{"compound": "NbNi₂Be₂", "space_group": "I4/mmm, No. 139", "method": "DFT (r2SCAN)", "volume [Å³/atom]": 10.8}
{"compound": "Co2OCl2", "space_group": "Fddd", "method": "r2SCAN+U+rVV10", "density [g/cm³]": 4.24, "energy above competing phases [meV/atom]": 94}
{"compound": "ThSbF", "space_group": "P4/nmm, No. 129", "method": "DFT (r2SCAN)", "volume [Å³/atom]": 22.6}
{"compound": "InSi₂NbO₈", "space_group": "I4̄m2, No. 119", "method": "PET-MAD-S 1.6 (machine-learned potential)", "lowest optical phonon at the zone centre (negative if imaginary) [cm⁻¹]": 129.1}